Calculated properties

## Ta2CrFe (space group #225)
DFT-r2SCAN results
unit cell volume: 228.0 Å³
number of atoms in the cell: 16
volume per atom: 14.25 Å³

## FeNiB2 (space group Pmn21)
MACE-MPA-0 (machine-learned potential) results
unit cell volume: 63.29 Å³
number of atoms in the cell: 8
volume per atom: 7.911 Å³

## BaInP (space group #156)
PBEsol+D3(BJ) results
unit cell volume: 86.49 Å³
number of atoms in the cell: 3
volume per atom: 28.83 Å³

## KNaCs2Se2 (space group #99)
SevenNet-l3i5 (machine-learned potential) results
unit cell volume (6 atoms): 247.6 Å³

## KZn4As3 (space group P4/mmm)
PET-OMat-S (machine-learned potential) results
unit cell volume: 181.7 Å³
number of atoms in the cell: 8

## MnAlCm3S7 (space group #173)
DFT-r2SCAN results
unit cell volume (24 atoms): 518.4 Å³

## Cs3Sb2Br9 (space group P-3m1)
optB86b-vdW results
unit cell volume (14 atoms): 515.3 Å³
volume per atom: 36.81 Å³

## Hf4AgHg (space group #123)
r2SCAN+rVV10 results
unit cell volume (6 atoms): 124.3 Å³

## Tb3Co4In7 (space group #12)
DFT-PBE results
unit cell volume: 579.6 Å³
number of formula units Z: 2
volume per atom: 20.70 Å³

## HfPd12Cu6 (space group #148)
DFT-r2SCAN results
unit cell volume (hexagonal axes, Z = 3): 808.8 Å³

## Na2PtO2 (space group Immm)
PET-OMAD-S (machine-learned potential) results
unit cell volume (10 atoms): 136.3 Å³
volume per atom: 13.63 Å³

## ZrAu2Al (space group #225)
DFT (LDA) results
unit cell volume: 276.6 Å³
number of atoms in the cell: 16
volume per atom: 17.29 Å³

## Pb6MoW3O18 (space group #146)
DFT-r2SCAN results
unit cell volume (hexagonal axes, 84 atoms): 1290 Å³

## NaAg2CuF6 (space group P21)
DFT-r2SCAN results
unit cell volume (Z = 2): 259.4 Å³

## Ag3AuS2 (space group #72)
r2SCAN+D3(BJ)-ATM results
remark: doubtful: it relaxed to a cell whose proportions differ from the given one's by over 8%
unit cell volume: 460.4 Å³
number of formula units Z: 4

## Ba6Nb2O11 (space group #8)
DFT-r2SCAN results
unit cell volume: 682.9 Å³
number of formula units Z: 2
volume per atom: 17.97 Å³